Q: What does r2SCAN give for Ti3FeN (space group Pm-3m, cubic)?
A: The volume per atom is 13.5 A^3/atom.

Task: estimate the r2SCAN result for Hf3Zn4Ga4 (space group Immm, orthorhombic).
Answer: volume per atom 16.3 A^3/atom

Q: What does r²SCAN+U give for CoMn2SiO4 (space group Cm, monoclinic) (at 600 K)?
A: The 3rd-order/2nd-order force ratio in percent for thermal displacements with classical statistics is 24, the 4ph percentage of the scattering rate of heat-carrying modes is 22 and the percentage contribution of tunneling to thermal conductivity is 26.

Q: What does r2SCAN give for Sc3Cu (space group Immm)?
A: The real part of the dielectric function at 633 nm is -0.68 and the imaginary part of the dielectric function at 633 nm is 13.

Q: What does r²SCAN+rVV10 give for Rb2Na3TlI6 (space group C2/m, monoclinic)?
A: The ⟨q_Bader⟩(Rb) is 0.81 e, the ⟨q_Bader⟩(Na) is 0.87 e, the ⟨q_Bader⟩(Tl) is 0.59 e and the ⟨q_Bader⟩(I) is -0.80 e.

Q: What does r2SCAN give for ordered Cd0.25Zn0.75S0.5Se0.5 (space group Pm, monoclinic)?
A: The unit cell dimension a is 6.530 Å, the lattice parameter b is 3.977 Å and the lattice parameter c is 6.940 Å.

Q: What does r²SCAN+U and HSE06 give for NiMnCr2O6 (space group R3, rhombohedral)?
A: The stiffness coefficient c15 is -0.2 GPa.

Task: estimate the r2SCAN result for Pt2Au2Zn3 (space group C2/m).
Answer: calculated band-gap energy (incl. SOC) 0.00 eV

Q: What does r2SCAN give for YbSnTeO6 (space group P312, trigonal)?
A: The Yb 5d projected DOS at the Fermi level (states/eV per Yb atom) is 0.023, the Yb 4f projected DOS at the Fermi level (states/eV per Yb atom) is 3.39, the Sn 5s projected DOS at the Fermi level (states/eV per Sn atom) is 0.032, the Sn 5p projected DOS at the Fermi level (states/eV per Sn atom) is 0.004, the Te 5s projected DOS at the Fermi level (states/eV per Te atom) is 0.15 and the Te 5p projected DOS at the Fermi level (states/eV per Te atom) is 0.003.

Q: What does r2SCAN give for substitutional N on the C site in MgLa2MnC (space group P4/mmm, tetragonal) (1 in 6)?
A: The unit cell dimension a is 5.486 Å, the lattice parameter c is 3.901 Å, the mean dopant-site bond length (CN = 2) is 1.978 Å and the relative change in volume per atom is -0.658 %.

Q: What does r²SCAN+rVV10 give for La4SnSbTe2 (space group P2/m, monoclinic)?
A: The La 5d projected DOS at the Fermi level (states/eV per La atom) is 0.43, the La 4f projected DOS at the Fermi level (states/eV per La atom) is 0.068, the Sn 5s projected DOS at the Fermi level (states/eV per Sn atom) is 0.001, the Sn 5p projected DOS at the Fermi level (states/eV per Sn atom) is 0.13, the Sb 5s projected DOS at the Fermi level (states/eV per Sb atom) is 0.001 and the Sb 5p projected DOS at the Fermi level (states/eV per Sb atom) is 0.062.

Q: What does HISS+SOC give for thortveitite (Sc2Si2O7) (space group C2/m, monoclinic)?
A: The calculated lowest direct bandgap is 7.583 eV.